formula & symmetry & method & result \\
\hline
tetragonal Ti3Pd5 & P4/mmm & PET-OMat-S (machine-learned potential) & volume of the unit cell 125.4 Å³; number of formula units Z 1 \\
tetragonal MgIn2 & I4/mmm & MACE-MPA-0 (machine-learned potential) & volume of the unit cell 148.0 Å³; number of atoms in the cell 6 \\
rhombohedral SrMgSe2 & R-3m & PET-OMat-S+D3(BJ) (machine-learned potential) & unit cell volume (hexagonal axes, Z = 3) 296.3 Å³ \\
Ta2GaC MAX phase & P63/mmc & DFT-r2SCAN & cell volume V (Z = 2) 113.4 Å³; volume per atom 14.18 Å³ \\